Calculations on C14H10N2O4S (P-1, no. 2) with r2SCAN+rVV10 yield a mean Bader basin volume (C) of 10.8 Å³, a mean Bader basin volume (H) of 6.2 Å³, a mean Bader basin volume (O) of 17.6 Å³, a mean Bader basin volume (N) of 9.5 Å³ and a mean Bader basin volume (S) of 5.8 Å³. Calculations on SrB2S4 (Cccm, no. 66) with r2SCAN yield a nearest neighbours (B–S) of 1.93 Å and a nearest neighbours (Sr–S) of 3.09 Å. Calculations on CrSnRuO6 (P4_2nm, no. 102) with r2SCAN+U yield a sizes of spin moments (with spin-orbit coupling, Cr) of 2.32 μB and a sizes of spin moments (with spin-orbit coupling, Ru) of 1.50 μB. With r2SCAN+rVV10, we obtain for C12H8O2S (P21) a mean electron effective mass of 13.00 m_e. Calculations on Cl(O) in Rb2WO4 (rubidium tungstate) (C2/m, no. 12) (on the 8j site with fractional coordinates 0.14, 0.27, 0.08) with HSE06 (remark: further charges may be stable) yield a transition level above valence band (+1/0) of 4.14 eV, a transition level below conduction band (+1/0) of 2.03 eV, a transition level above valence band (0/-1) of 5.08 eV and a transition level below conduction band (0/-1) of 1.10 eV. Calculations on Fr2KMnF6 (I4/mmm, no. 139) with HSE06 yield a sizes of the largest moments within atomic spheres (Mn) of 3.31 μB. Calculations on La6MgIn5 (Cmmm, no. 65) with r2SCAN yield an elastic constant (C44) of 39.2 GPa, an elastic constant (C55) of 41.0 GPa and an elastic constant (C66) of 10.9 GPa. Calculations on HfTaGe (P4/nmm) with AM05 yield a theoretical band gap of 0.00 eV. Calculations on LiBaCeS3 (Cmcm) with r2SCAN+rVV10 shifted to the HSE06 gap yield a theoretical onset above band gap of 0.60 eV, an onset of direct absorption at 10 per μm of 5.28 eV, a direct absorption at 589 nm of 0.00 per μm and an efficiency of an ideal solar cell 0.5 μm thick by direct absorption of 5.0 %. Calculations on TiNiGe2 (P4/nmm, no. 129) with r2SCAN yield an absorption of a small sphere in water (400 to 700 nm) of 12 μm²/μm³ and an absorption of a small sphere in water (700 to 1350 nm) of 4.6 μm²/μm³. Calculations on SrYPd2Ga2 (P-3m1, no. 164) with r2SCAN yield a field gradient Vzz (Sr) of -5.13 ×10²¹ V/m², a field gradient's asymmetry (Sr) of 0.00, a quadrupole coupling size (Sr) of 37.8 MHz, a highest NQR line (Sr) of 6.30 MHz, a field gradient Vzz (Y) of -1.22 ×10²¹ V/m² and a field gradient's asymmetry (Y) of 0.00. With r2SCAN+rVV10, we obtain for Lu2NBr3 (C2/m, no. 12) a field gradient Vzz (N) of 1.95 ×10²¹ V/m², a field gradient's asymmetry (N) of 0.35, a quadrupole coupling size (N) of 0.963 MHz and a highest NQR line (N) of 0.808 MHz. Calculations on RaPo (Fm-3m, no. 225) with r2SCAN yield a density of 7.12 g/cm³, an energy above competing phases of -270 meV/atom and a cohesive energy of 3.59 eV/atom. Calculations on the (112) KLi2SbTe4 surface (I-42m, no. 121) with r2SCAN+rVV10 yield a surface energy of 0.33 J/m2. With r2SCAN, we obtain for NiIrGa2 (P4/mmm, no. 123) a reflectance (450 nm) of 39 %, a reflectance (550 nm) of 45 %, a reflectance (633 nm) of 47 % and a reflectance (650 nm) of 50 %. With r2SCAN, we obtain for Hf4SnGeN2 (P-6m2, no. 187) a field gradient Vzz (N) of -0.24 ×10²¹ V/m², a field gradient's asymmetry (N) of 0.00, a quadrupole coupling size (N) of 0.120 MHz and a highest NQR line (N) of 0.090 MHz. Calculations on Mg2AuGa2 (C2/m) with r2SCAN yield a reflectance (450 nm) of 68 %, a reflectance (550 nm) of 66 %, a reflectance (633 nm) of 64 % and a reflectance (650 nm) of 64 %. With r2SCAN+U, we obtain for O3-potassium chromite (temperature: 600 K) a frequency below which heat is carried (50%) of 147 cm-1 and a frequency below which heat is carried (90%) of 298 cm-1. Calculations on C6H11NO3 (P21) with r2SCAN+rVV10 yield a mean Bader basin volume (C) of 7.3 Å³, a mean Bader basin volume (H) of 5.3 Å³, a mean Bader basin volume (O) of 16.6 Å³ and a mean Bader basin volume (N) of 8.4 Å³. With r2SCAN, we obtain for Ir3Al3Si (R-3m, no. 166) an elastic constant C33 of 356.7 GPa, an elastic constant C44 of 78.51 GPa, a Poisson's ratio (Hill average) of 0.321, a longitudinal speed of sound in a polycrystal of 5.450 km/s, a transverse speed of sound in a polycrystal of 2.798 km/s and an elastic Debye temperature of 381.3 K. With MACE-MPA-0 (machine-learned potential), we obtain for ScTiNi4Al2 (P4/mmm, no. 123) a shear modulus (Hill average) of 53.41 GPa, a Young's modulus (Hill average) of 142.1 GPa, an elastic constant C11 of 234.5 GPa, an elastic constant C12 of 70.73 GPa, an elastic constant C13 of 118.9 GPa and an elastic constant C33 of 171.1 GPa. Calculations on V7Cr (I4/mmm) with r2SCAN with spin–orbit coupling yield a magnetic anisotropy constant of 0.0035 MJ/m³ and a magnetic anisotropy energy of 0.0011 meV per magnetic atom. Calculations on Al(Cd) (site 2 of 2) in Ba2Cd2As3 (C2/m, no. 12) (site fraction 1/12) with HSE06 yield a substitution energy of 0.25 eV. With HSE06, we obtain for GeOF2 (P2_1, no. 4) a theoretical band gap of 6.32 eV. Calculations on YNiSn3 (Pbcm, no. 57) with r2SCAN yield a net magnetic moment of 0.00 μB/atom. With r2SCAN, we obtain for YZnAsO (P4/nmm) a bulk modulus of 83 GPa. With r2SCAN+U, we obtain for RbBiCu2F8 (I422, no. 97) a field gradient Vzz (F) of 10.3 ×10²¹ V/m² and a field gradient's asymmetry (F) of 0.34. With r2SCAN, we obtain for Y3Ir6P5 (Pmmn, no. 59) a theoretical band gap with spin-orbit coupling of 0.00 eV. Calculations on F on Se's site in In3AsSe6 (P-1) (site 2i at 0.26 0.95 0.09, in the growth that favours it most) with r2SCAN+rVV10 with HSE06 band edges yield a formation energy with Fermi level at valence band top (charge +1) of -0.02 eV, a formation energy with Fermi level at valence band top (charge 0) of 1.38 eV and a formation energy with Fermi level at valence band top (charge -1) of 1.94 eV. Calculations on Al on Sn's site in Ag2ZnSnTe4 (I-4) with HSE06 yield a transition level above valence band (0/-1) of 0.04 eV and a transition level below conduction band (0/-1) of 0.84 eV. With r2SCAN+rVV10, we obtain for the (170) In4Bi3 surface (Cmcm, no. 63) a work function of 4.17 eV. Calculations on P(Si) in tetragonal silicon disulfide (I-42d, no. 122) with r2SCAN with HSE06 band edges yield a zero phonon line (hole capture at charge 0) of 2.66 eV, a relaxation energy (hole capture at charge 0) of 1.16 eV, a mean phonon energy (hole capture at charge 0) of 33 meV, a lower bound on the Huang Rhys factor (hole capture at charge 0) of 35.1, a classical barrier to nonradiative capture (hole capture at charge 0) of 0.48 eV and an emission peak if radiative (hole capture at charge 0) of 1.50 eV.